MgPb4S3Se2 [I4/mmm] by MS-PBEl (remark: doubtful: it includes the strain energy of another functional's geometry) => formation energy -0.61 eV per atom
Ga4Y3Zn4 [Immm], (100) surface, Ga4Y3Zn4-terminated, with Ga4Y3Zn4 beneath by r²SCAN => mean in-plane tensile surface stress 1.2 N/m
BaSrCuZn [R3m] by r2SCAN+rVV10 => ΔE_hull 20 meV atom⁻¹, cohesive energy per atom 2.60 eV per atom, mass per unit volume 4.26 g/cm3
Pnnm InS(010) on P-3c1 Mg4Nb2O9(0001) by r2SCAN+rVV10 with HSE06 band edges => barrier height for holes going from InS to Mg4Nb2O9 -0.204 eV, barrier height for electrons going from Mg4Nb2O9 to InS -3.56 eV
yttrium carbonate fluoride (Y(CO3)F) [P-62m] by r²SCAN (remark: has imaginary modes) => high-frequency dielectric constant 3.07, index of refraction 1.75, optical birefringence 0.111, sub-bandgap reflectance 0.075, electronic polarizability volume 6.32 Å³ per formula unit, max. polar LO freq. 1631 cm^-1
AlCa4In [C2/c] by r²SCAN => elastic stiffness constant C11 65.6 GPa, elastic stiffness constant C12 7.9 GPa, elastic stiffness constant C13 12.4 GPa, elastic stiffness constant C22 63.8 GPa, elastic stiffness constant C23 15.7 GPa, elastic stiffness constant C33 53.1 GPa
Ag2SiSnTe4 [Fmm2] by r2SCAN + SOC (remark: The undoped crystal's own electrons and holes change the coefficient by 10 μV/K or more up to 10¹⁸ per cm³ at 600 K and up to 10¹⁹ at 900 K, and the second set's often at heavier doping and lower temperature too. Those values, of which some even have their sign reversed, hang on the gap, and on giving electrons and holes the same relaxation time. r2SCAN usually makes a gap too narrow. HSE06 gives these bands a gap of 0.70 eV) => intrinsic Seebeck coefficient at 300 K with DOS scattering -638 uV/K, intrinsic Seebeck coefficient at 600 K with DOS scattering -355 uV/K, intrinsic Seebeck coefficient at 900 K with DOS scattering -244 uV/K
Ba3AsN [Pm-3m] by r2SCAN+rVV10 => linear pressure coefficient of Eg -52.2 meV/GPa, calculated volume deformation potential of the band gap aV 2.31 eV, calculated aV (lowest direct gap) 2.31 eV, bulk modulus under hydrostatic loading 44.3 GPa
RaFeCl4 [I4122] by r2SCAN+U+rVV10 => hole effective mass along the c axis 9.3 m₀
GaIn4P4Sb [Imm2], at 6 gigapascals by HSE => softest optical mode frequency at q = 0 (negative if unstable) 30.52 cm^-1
NaBrO3 [P213], at 300 K by r²SCAN => 50% thermal conductivity accumulation frequency at 100 nm grain size 47 cm^-1, 90% thermal conductivity accumulation frequency at 100 nm grain size 94 cm^-1
CaGaOY2 [P4/mmm] by r²SCAN => g(EF) 0.37 per eV per atom
Y2Co4InGe3 [P-4m2] by r²SCAN => net magnetization 0.00 μB per atom
GaGe5Mn6Sc [P-6m2] by r²SCAN (remark: metallic, and in good metals electrons carry most of the heat) => B/G 1.42, compressional wave velocity 5.93 km s⁻¹, transverse sound velocity 3.58 km s⁻¹, vm 3.95 km s⁻¹, Debye temperature 485 K, minimum lattice thermal conductivity 1.2 W/m·K
N2Sb3Sr9 [P-3m1] by r2SCAN+rVV10 => 4d-projected local density of states at the Fermi level per eV per strontium atom 0.24, 5s-projected local density of states at the Fermi level per eV per antimony atom 0.008, 5p-projected local density of states at the Fermi level per eV per antimony atom 0.041, 2p-projected local density of states at the Fermi level per eV per nitrogen atom 0.007
TaNb4Sn [C2/m] by r²SCAN => mean net atomic charge of Ta from Bader analysis 0.05 e, mean net atomic charge of Nb from Bader analysis 0.19 e, mean net atomic charge of Sn from Bader analysis -0.80 e
Mn3Al4Si2 [C2], u: 6.5, double counting: fixed, bands: r2scan, kelvin: 600 by r2SCAN+DMFT at 600 K with U = 6.5 eV and a fixed double counting => magnetic-ion share of the DMFT DOS at the gap edge where that share is smaller (0 if gapless or if a wide band sets the gap) 0.00 %
GeSbZr [P4/nmm] by HSE06 with spin-orbit coupling => Eg(HSE06) − Eg(HSE06+SOC) 0.00 eV
GaAl2N3 [Cm], interstitial N by r2SCAN with HSE06 band edges (remark: further charges may be stable) => E_CBM - E(3+/2+) 4.28 eV, E_CBM - E(2+/+) 4.14 eV, E(0/-) - E_VBM 3.07 eV, E_CBM - E(0/-) 1.61 eV
antiperovskite Co3CuN by r²SCAN => Co root mean square displacement (1D RMSD) at 298 K 0.068 angstrom, Cu root mean square displacement (1D RMSD) at 298 K 0.078 angstrom, N root mean square displacement (1D RMSD) at 298 K 0.061 angstrom
lead sulphide (PbS) [I4/mmm] by HSE (remark: doubtful) => lowest photon energy hν with α ≥ 10 μm⁻¹ 1.369 eV, extinction coefficient at 589 nm 1.015
half-Heusler yttrium palladium bismuthide, point defect V(Pd), at the defect's most favorable μ limit by r2SCAN with HSE06 band edges => formation energy in the 0 charge state with the Fermi level at the valence band maximum 0.46 eV
luzonite AlAs4Ga3 [P-43m], (110) surface, Ga2As2-terminated, with GaAlAs2 beneath, from the bulk band edges by HSE => surface electron affinity χ 3.79 eV
BeSb2 [C2/c] by r2SCAN+rVV10 => ΔE_hull 7 meV atom⁻¹, cohesive energy per atom 3.15 eV per atom, mass per unit volume 5.41 g/cm3, formation energy with SOC 0.008 eV per atom